Computed values

Calculations on dilithium disulfide (space group P6$_3$/mmc) with hybrid DFT (HSE06) yield a unit cell volume of 130.1 Å³ and a number of atoms in the cell of 8.